* TiCoGe2 (P4/nmm): r²SCAN volume of the unit cell (8 atoms) 114.5 Å³
* monoclinic Ta₂AsP (Cm): rev-vdW-DF2 volume of the unit cell (16 atoms) 266.6 Å³, volume per atom 16.66 Å³
* orthorhombic KGaSnSe₄ (I222): HSE06 volume of the unit cell 461.9 Å³, number of formula units Z 2, volume per atom 32.99 Å³
* reidite (ZrSiO₄): GGA-PBE volume of the unit cell 243.2 Å³, number of formula units Z 4, volume per atom 10.13 Å³
* cubic perovskite CsZnF₃: GGA-PBEsol volume of the unit cell (5 atoms) 73.95 Å³
* orthorhombic Cd₄S₃Te (Amm2): OFR2 volume of the unit cell 433.4 Å³, number of formula units Z 2
* orthorhombic Zn₂NBr (Ima2): r²SCAN volume of the unit cell 290.2 Å³, number of atoms in the cell 16
* rhombohedral ScAlO₃ (R3c): LDA volume of the unit cell (hexagonal axes, 30 atoms) 284.6 Å³, volume per atom 9.488 Å³
* orthorhombic Ge₂SeTe (Pmc2₁): r2SCAN+rVV10 volume of the unit cell 209.3 Å³, number of formula units Z 2
* tetragonal Ag₃Pt₄Zn (I4/mmm): GGA-PBEsol volume of the unit cell (Z = 2) 245.0 Å³, volume per atom 15.31 Å³
* Hf3ZnO (Cmcm): r²SCAN volume of the unit cell 323.4 Å³, number of atoms in the cell 20, volume per atom 16.17 Å³
* BiBr (Pnma): r2SCAN+rVV10 volume of the unit cell (Z = 4) 276.0 Å³
* tetragonal AgPbPuCl₆ (P4₂nm): r2SCAN+U volume of the unit cell 544.1 Å³, number of atoms in the cell 18
* trigonal Ta₂TiSi₂C₅ (P3m1): PET-OMAD-S (machine-learned potential) volume of the unit cell (Z = 1) 123.1 Å³
* cubic TiCoCuZn (F4̄3m): HSEsol volume of the unit cell 205.2 Å³, number of atoms in the cell 16
* rhombohedral HfZr₃N₄ (R3̄m): GGA-PBEsol volume of the unit cell (hexagonal axes, 24 atoms) 280.6 Å³
* 3R-AgInO₂: TPSS volume of the unit cell (hexagonal axes) 181.2 Å³, number of atoms in the cell 12
* Rb4NaCuO2Se (P4/mmm): r2SCAN+rVV10 volume of the unit cell (Z = 1) 256.8 Å³, volume per atom 28.53 Å³
* orthorhombic HfWO₄ (Cmmm): r²SCAN volume of the unit cell 144.6 Å³, number of atoms in the cell 12, volume per atom 12.05 Å³
* hexagonal Ti₄SnC₂Se (P6̄m2): TPSS volume of the unit cell 113.3 Å³, number of formula units Z 1
* tetragonal TiMo₂CN₂ (I4mm): LDA volume of the unit cell 117.4 Å³, number of atoms in the cell 12, volume per atom 9.783 Å³
* NiCdSb4 (P21/c): GGA-PBE volume of the unit cell (Z = 2) 298.2 Å³
* marcasite-type OsP₂: PBE+D3 volume of the unit cell (6 atoms) 87.30 Å³
* tetragonal Hf₅Pt₃ (P4̄m2): HSE06 volume of the unit cell 149.2 Å³, number of atoms in the cell 8
* orthorhombic TaZr₂CN₂ (Imm2): r2SCAN+rVV10 volume of the unit cell (Z = 2) 140.9 Å³
* cubic TiNiSb (F4̄3m): r²SCAN volume of the unit cell 206.8 Å³, number of formula units Z 4, volume per atom 17.23 Å³
* tetragonal AgGaO₂ (I4̄2d): PET-OMAD-S (machine-learned potential) volume of the unit cell (16 atoms) 214.2 Å³
* delta′-SrSiO₃: r²SCAN volume of the unit cell 546.0 Å³, number of atoms in the cell 40, volume per atom 13.65 Å³
* orthorhombic BPS₄ (I222): r2SCAN+D3(BJ) volume of the unit cell 258.6 Å³, number of atoms in the cell 12
* monoclinic SnSi₂GeO₈ (C2): GGA-PBEsol volume of the unit cell 365.1 Å³, number of formula units Z 2
* monoclinic Cs₂GaScO₄ (P2/m): r2SCAN+D3(BJ) volume of the unit cell (Z = 1) 122.2 Å³, volume per atom 15.28 Å³
* monoclinic Na₃Sr₂TaS₆ (C2/m): r²SCAN volume of the unit cell (24 atoms) 563.8 Å³, volume per atom 23.49 Å³